First-principles data

We ran r²SCAN on Mn3CrSe6 in R-3 and found that its net magnetization is 1.5 Bohr magnetons per atom.
When SrCd(CN2)2 in R-3m is calculated with HSE, the net magnetization is 0.0 Bohr magnetons per atom.
We ran r²SCAN on Gd$_{3}$Pd$_{7}$P$_{4}$ in C2/m, #12 and found that its net magnetization is 0.0 Bohr magnetons per atom.
We ran r2SCAN+rVV10 on anti-K2NiF4-type Ca$_{4}$As$_{2}$O and found that its net magnetization is 0.0 Bohr magnetons per atom.
When RbNiCr$_{2}$O$_{8}$ in P$\bar{3}$, #147 is calculated with r2SCAN+U, the net magnetization is 0.1 Bohr magnetons per atom.
When Rb2Pa(PO4)2 in P-3 is calculated with r²SCAN, the net magnetization is 0.1 Bohr magnetons per atom.
We ran GGA-PBEsol on Co$_{3}$Ru$_{3}$Al$_{5}$Ge in Cmmm, #65 (superlattice period 2 + 2) and found that its net magnetization is 0.0 Bohr magnetons per atom.
We ran GGA-PBEsol on LiSmPd2P2 in P-3m1 (+2.4% uniaxial strain along [1-100], other dimensions held) and found that its net magnetization is 0.9 Bohr magnetons per atom.
We ran r²SCAN on elpasolite Cs$_{2}$KInF$_{6}$ in Fm$\bar{3}$m, #225 and found that its net magnetization is 0.0 Bohr magnetons per atom.
When PuB12 in Fm-3m (+2% uniaxial strain along [001]) is calculated with r²SCAN, the net magnetization is 0.3 Bohr magnetons per atom.
We ran r²SCAN on CaPb$_{2}$Bi$_{2}$ in R$\bar{3}$m, #166 and found that its net magnetization is 0.0 Bohr magnetons per atom.
We ran r²SCAN on Ti2TaSb in P4/mmm and found that its net magnetization is 0.1 Bohr magnetons per atom.
We ran r²SCAN on Ti$_{4}$O$_{3}$N$_{2}$ in Immm, #71 and found that its net magnetization is 0.0 Bohr magnetons per atom.
When MoCr$_{4}$ in I4/m, #87 is calculated with r²SCAN, the net magnetization is 0.0 Bohr magnetons per atom.
When BaSrCrTaO$_{6}$ in F$\bar{4}$3m, #216 (P = 2 GPa) is calculated with AM05 (remark: not the ground state), the net magnetization is 0.3 Bohr magnetons per atom.
When EuZr$_{4}$S$_{8}$ in R$\bar{3}$m, #166 is calculated with r²SCAN, the net magnetization is 0.5 Bohr magnetons per atom.